InB$_{3}$P$_{2}$As$_{2}$ (space group Cm) was studied in PET-OMAD-S (machine-learned potential), where its lowest Γ-point phonon frequency excluding acoustic modes (imaginary reported as negative) equals 83.50 1/cm.
AgSn2 (space group Fm-3m) (-0.8% biaxial strain in the (111) plane) was studied in r²SCAN, where its lowest Γ-point phonon frequency excluding acoustic modes (imaginary reported as negative) equals 75.73 1/cm.
CaSe (space group R3m) was studied in PBEsol, where its lowest Γ-point phonon frequency excluding acoustic modes (imaginary reported as negative) equals 105.4 1/cm, its average lattice thermal conductivity at 300 K equals 5.213 W/(m K), its κ$_{ph}$(300 K) perpendicular to the c axis equals 5.372 W/(m K), its lattice thermal conductivity parallel to c (300 K) equals 4.895 W/(m K) and its mean κ$_{lat}$ of the monoisotopic crystal at T = 300 K equals 5.409 W/(m K).
Within PBEsol, ScNi$_{4}$In (space group Cmmm) is found to have a lowest Γ-point phonon frequency excluding acoustic modes (imaginary reported as negative) of 20.99 1/cm.
FrLiCuPo$_{2}$ (space group I$\bar{4}$m2) was studied in PET-MAD-S 1.6 (machine-learned potential) (remark: doubtful: it relaxed to a cell whose proportions differ from the given one's by over 8%), where its lowest Γ-point phonon frequency excluding acoustic modes (imaginary reported as negative) equals 49.21 1/cm.
Within r²SCAN, BaSI (space group Immm) is found to have a lowest Γ-point phonon frequency excluding acoustic modes (imaginary reported as negative) of 43.51 1/cm, an average lattice thermal conductivity at 300 K of 1.936 W/(m K) and a mean κ$_{lat}$ of the monoisotopic crystal at T = 300 K of 1.936 W/(m K).
Within PBEsol, WTiC (space group P$\bar{3}$m1) is found to have a lowest Γ-point phonon frequency excluding acoustic modes (imaginary reported as negative) of 71.56 1/cm.
Ba$_{4}$Zr$_{3}$PbO$_{12}$ (space group Im$\bar{3}$m) (-0.8% axial strain in the [111] direction) was studied in SevenNet-l3i5 (machine-learned potential), where its lowest Γ-point phonon frequency excluding acoustic modes (imaginary reported as negative) equals 17.30 1/cm.
InGa$_{5}$As$_{3}$Sb$_{3}$ (space group P3m1) ((0001) in-plane biaxial strain of +2.4%, no out-of-plane cell relaxation) was studied in PBEsol, where its lowest Γ-point phonon frequency excluding acoustic modes (imaginary reported as negative) equals 30.19 1/cm.
Within r²SCAN, Sr2SbSnBi (space group P21/m) is found to have a lowest Γ-point phonon frequency excluding acoustic modes (imaginary reported as negative) of 35.45 1/cm.
Ca2InGaN2 (space group P4mm) was studied in r²SCAN, where its lowest Γ-point phonon frequency excluding acoustic modes (imaginary reported as negative) equals 103.9 1/cm.
Within PBEsol, FeAu$_{3}$ (space group Pmmn) (at the lattice parameters of TaAu$_{3}$) is found to have a lowest Γ-point phonon frequency excluding acoustic modes (imaginary reported as negative) of 46.69 1/cm.